Crystal & Space group & Method & Result \\
\hline
Y7HfW7SiO32 & P1 & r2SCAN+U & unit-cell volume 594.7 Å³; number of formula units Z 1 \\
Nb5W3 & Cmmm & MACE-MPA-0 (machine-learned potential) & unit cell volume 277.1 Å³; number of formula units Z 2; volume per atom 17.32 Å³ \\
GaAs & P63/mmc & r2SCAN-L & unit cell volume (Z = 2) 77.23 Å³ \\
BaAuGa$_{2}$Al & No. 119 & GGA-PBEsol & cell volume (10 atoms) 217.6 Å³; volume per atom 21.76 Å³ \\
Sn2Si3GeN8 & Pm & GGA-PBEsol & conventional cell volume 174.1 Å³; number of formula units Z 1 \\
TaNb$_{6}$C$_{7}$ & No. 187 & GGA-PBE & volume of the unit cell 162.7 Å³; number of formula units Z 1 \\
Mg$_{3}$Zn$_{4}$Si$_{2}$ & No. 189 & HSE & volume of the conventional unit cell (Z = 1) 154.0 Å³; volume per atom 17.11 Å³ \\
ordered W$_{0.75}$Mo$_{0.25}$O$_{3}$ & No. 38 & PET-MAD-S 1.6 (machine-learned potential) & unit-cell volume (32 atoms) 447.8 Å³; volume per atom 13.99 Å³ \\
RbLaSn$_{2}$O$_{6}$ & No. 123 & RPBE & unit cell volume 146.3 Å³; number of formula units Z 1 \\
hcp Cd & P63/mmc & MS2 & cell volume (2 atoms) 41.83 Å³ \\
Hf2ScN & P63/mmc & r²SCAN & volume of the conventional unit cell 141.4 Å³; number of formula units Z 2 \\
A15 Nb3Pt & Pm-3n & PET-OMAD-S (machine-learned potential) & unit-cell volume (8 atoms) 135.2 Å³ \\